Simulation summary

Ti-Co-Ni compound Ti2CoNi9 (P4/mmm, No. 123)
functional: r²SCAN
mean Bader basin volume (Ti): 8.8 Å³
mean Bader basin volume (Co): 10.5 Å³
mean Bader basin volume (Ni): 11.8 Å³

Cs2RbKF4 (cesium rubidium potassium fluoride) (P2/m, No. 10)
functional: r²SCAN
electron density of states mass: 0.46 m_e
effective density of conduction states at 300 K: 7.8e+18 per cm³
distance to the next conduction band: 0.26 eV
hole mass: 4.0 m_e
hole density of states mass: 9.2 m_e
effective density of valence states at 300 K: 7e+20 per cm³

Ca4Mg4O(PO4)4F3 (C2, No. 5)
functional: r²SCAN
density: 3.21 g/cm³

Y2TiFeSi2 (P-4m2)
functional: r²SCAN
volume: 19.4 Å³ per atom

KVS2 (potassium vanadium sulfide) (C2/c, No. 15)
functional: r²SCAN+rVV10
distance to the next valence band of its spin: 0.01 eV

Ba3PbW2O6F8 (P1, No. 1)
functional: r²SCAN0
calculated smallest direct gap: 5.889 eV

Sr-Ag-Ga compound SrAgGa (Pnma, No. 62)
functional: r²SCAN
unscreened plasma energy of free electrons: 3.35 eV
least unscreened plasma energy over polarisations: 2.88 eV
lowest plasmon: 3.31 eV
width of clear window above plasmon: 0.00 eV
plasmonic quality −ε1/ε2 at 633 nm: 0.07
sunlight absorbed by an opaque piece: 38 %

GeSiO4 (P3121)
functional: r²SCAN
electron Frohlich coupling: 1.76
electron polaron binding: 147 meV
electron polaron mass: 0.68 m_e
mean longitudinal polar phonon: 82 meV

Er2Co12P7 (erbium cobalt phosphide) (P-6, No. 174)
functional: r²SCAN
formation energy: -0.74 eV per atom

AgAlSeS (Cc)
functional: r²SCAN
nearest neighbours (Al–S): 2.26 Å
nearest neighbours (Al–Se): 2.39 Å
nearest neighbours (Ag–S): 2.55 Å

Au-Hf-Ga compound Au2HfGa (I4/mmm, No. 139)
functional: r²SCAN
reflectance (450 nm): 58 %
reflectance (550 nm): 60 %
reflectance (633 nm): 59 %
reflectance (650 nm): 59 %

SrRhAs (strontium rhodium arsenide) (P213, No. 198), (0 0 1) surface plane, 13.0 Å film
functional: r²SCAN+SOC
surface energy: 1.06 J/m²